We ran r2SCAN+rVV10 on NaGaSeS (Fmmm) and found that its lowest optical phonon frequency is 44 cm⁻¹, its max. Gamma-point phonon frequency (incl. LO/TO splitting) is 376 cm⁻¹ and its frequency ω for in-phase motion of sodium and its periodic copies is 124 cm⁻¹. When LuZnGa₃ (I4̄m2) is calculated with DFT-r2SCAN, the lowest optical phonon frequency is -34 cm⁻¹ and the ω_max(Γ) without LO-TO splitting is 278 cm⁻¹. We ran r2SCAN+rVV10 on Nb2B2O7(C2O4) (Cm) and found that its lowest optical phonon frequency is 55 cm⁻¹, its max. Gamma-point phonon frequency (incl. LO/TO splitting) is 1779 cm⁻¹, its summed width of the hyperbolic frequency windows is 737 cm⁻¹ and its frequency of the softest polar mode is 172 cm⁻¹. We ran r2SCAN+rVV10 on YBi₂O₄Cl (P4/mmm) and found that its lowest optical phonon frequency is 59 cm⁻¹, its max. Gamma-point phonon frequency (incl. LO/TO splitting) is 560 cm⁻¹ and its summed width of the hyperbolic frequency windows is 241 cm⁻¹. When TbBiTe₃ (R3m) is calculated with r2SCAN+rVV10, the lowest optical phonon frequency is 37 cm⁻¹ and the max. Gamma-point phonon frequency (incl. LO/TO splitting) is 161 cm⁻¹. When Cs2SrCl4 (I4/mmm) is calculated with r2SCAN+rVV10, the lowest optical phonon frequency is 52 cm⁻¹ and the maximum vibrational wavenumber is 196 cm⁻¹. We ran r2SCAN+rVV10 on RbAlSe2 (C2/c) and found that its lowest optical phonon frequency is 26 cm⁻¹, its max. Gamma-point phonon frequency (incl. LO/TO splitting) is 446 cm⁻¹ and its summed width of the hyperbolic frequency windows is 122 cm⁻¹. We ran r2SCAN+D4 on ICl3 (P-1) and found that its lowest optical phonon frequency is 42 cm⁻¹, its max. Gamma-point phonon frequency (incl. LO/TO splitting) is 345 cm⁻¹, its summed width of the hyperbolic frequency windows is 99 cm⁻¹ and its frequency of the softest polar mode is 188 cm⁻¹. When Hg₂Sn₃S₈ (R3̄m) is calculated with r2SCAN+rVV10, the lowest optical phonon frequency is 42 cm⁻¹ and the max. Gamma-point phonon frequency (incl. LO/TO splitting) is 364 cm⁻¹. We ran r2SCAN+rVV10 on K₂AgVSe₄ (Fddd) and found that its lowest optical phonon frequency is -7 cm⁻¹ and its max. Gamma-point phonon frequency (incl. LO/TO splitting) is 373 cm⁻¹. When Be2Ru(CN)6 (Immm) is calculated with r2SCAN+rVV10, the lowest optical phonon frequency is 51 cm⁻¹, the max. Gamma-point phonon frequency (incl. LO/TO splitting) is 2269 cm⁻¹, the summed width of the hyperbolic frequency windows is 399 cm⁻¹ and the frequency of the softest polar mode is 220 cm⁻¹. When sodium tetrachlorogallate (I4̄2m) is calculated with r2SCAN+rVV10, the lowest optical phonon frequency is 62 cm⁻¹, the max. Gamma-point phonon frequency (incl. LO/TO splitting) is 400 cm⁻¹ and the frequency ω for in-phase motion of sodium and its periodic copies is 95 cm⁻¹. When LiSCN (C2/m) is calculated with r2SCAN+rVV10, the lowest optical phonon frequency is 76 cm⁻¹, the max. Gamma-point phonon frequency (incl. LO/TO splitting) is 2155 cm⁻¹, the summed width of the hyperbolic frequency windows is 327 cm⁻¹ and the frequency of the softest polar mode is 117 cm⁻¹. We ran r2SCAN+rVV10 on Bi₂O₂(C₄O₄) (C2/m) and found that its lowest optical phonon frequency is 47 cm⁻¹, its max. Gamma-point phonon frequency (incl. LO/TO splitting) is 1813 cm⁻¹, its summed width of the hyperbolic frequency windows is 485 cm⁻¹ and its frequency of the softest polar mode is 67 cm⁻¹. We ran r2SCAN+rVV10 on rhombohedral germanium selenide and found that its lowest optical phonon frequency is 110 cm⁻¹ and its max. Gamma-point phonon frequency (incl. LO/TO splitting) is 202 cm⁻¹. When LiAl(CN₂)₂ (C2/m) is calculated with r2SCAN+rVV10, the lowest optical phonon frequency is 203 cm⁻¹, the max. Gamma-point phonon frequency (incl. LO/TO splitting) is 2314 cm⁻¹ and the summed width of the hyperbolic frequency windows is 542 cm⁻¹.